First-principles data

Task: estimate the r2SCAN result for Ti2ZrVGe2 (space group P-4m2) (-1.5% biaxial strain in the (001) plane, other dimensions held).
Answer: min. optical phonon freq. at Γ (imag. as negative) 114.9 cm^-1

Task: estimate the PBEsol result for tetragonal Fe6Ga2C (space group P4/mmm).
Answer: min. optical phonon freq. at Γ (imag. as negative) 141.6 cm^-1

Q: What does r2SCAN give for rhombohedral Ga5As2Sb3 (space group R3m)?
A: The min. optical phonon freq. at Γ (imag. as negative) is 37.04 cm^-1.

Q: What does r2SCAN give for cubic TaCoSn (space group F-43m) (fixed VCoSn cell)?
A: The min. optical phonon freq. at Γ (imag. as negative) is 211.6 cm^-1.

Task: estimate the r2SCAN result for tetragonal BaPdSiGe2 (space group I4mm) (biaxially strained by +2% in the (100) plane).
Answer: min. optical phonon freq. at Γ (imag. as negative) 98.75 cm^-1

Task: estimate the PBEsol result for tetragonal Mg4Pd3In (space group P4/mmm).
Answer: min. optical phonon freq. at Γ (imag. as negative) 67.91 cm^-1

Q: What does PET-OMAD-S (machine-learned potential) give for hexagonal NbNi2 (space group P6/mmm) (under 12 GPa pressure)?
A: The min. optical phonon freq. at Γ (imag. as negative) is 115.0 cm^-1.

Task: estimate the PBE0-1/3 result for cubic NiZrF6 (space group Fm-3m) (biaxially strained by +0.75% in the (001) plane).
Answer: min. optical phonon freq. at Γ (imag. as negative) 39.10 cm^-1

Task: estimate the r2SCAN result for Ca2GeSe3 (space group P-3m1).
Answer: min. optical phonon freq. at Γ (imag. as negative) 28.82 cm^-1

Q: What does r²SCAN+D3(BJ) give for rhombohedral CaMgBiBr (space group R-3m)?
A: The min. optical phonon freq. at Γ (imag. as negative) is 45.15 cm^-1.

Q: What does PBEsol give for hexagonal Ti2SiN (space group P63/mmc)?
A: The min. optical phonon freq. at Γ (imag. as negative) is 124.5 cm^-1, the phonon-limited in-plane resistivity ρab at 300 K is 8.785 μΩ·cm, the phonon-induced electrical resistivity in the c direction at 300 K is 41.05 μΩ·cm, the electron-phonon coupling constant λ is 0.273 and the electron MFP at 300 K is 11.35 nm.

Task: estimate the PBEsol result for rhombohedral CdAlSbSe (space group R3m).
Answer: min. optical phonon freq. at Γ (imag. as negative) 41.32 cm^-1

Task: estimate the PBEsol result for KNa2PO3S (space group Cm) (-1.5% biaxial strain in the (001) plane).
Answer: min. optical phonon freq. at Γ (imag. as negative) 89.00 cm^-1, mean electronic dielectric constant ε∞ 2.832 and zero-frequency electronic refractive index (directional average) 1.683

Task: estimate the PBEsol result for tetragonal Cs4RbCuO2Te (space group P4/mmm) (fixed Cs4RbCuO2Se cell).
Answer: min. optical phonon freq. at Γ (imag. as negative) 26.31 cm^-1

Q: What does PBEsol give for rhombohedral InAl4SbAs4 (space group R3m) ((11-20) plane strained biaxially by +1%, remaining dimensions unchanged)?
A: The min. optical phonon freq. at Γ (imag. as negative) is 37.01 cm^-1.

Q: What does PBEsol give for half-Heusler HfPtGe (space group F-43m) (at 15 GPa)?
A: The min. optical phonon freq. at Γ (imag. as negative) is 199.0 cm^-1, the average lattice thermal conductivity at 300 K is 27.45 W/m-K and the orientation-averaged phonon thermal conductivity at 300 K for isotopically pure material is 28.17 W/m-K.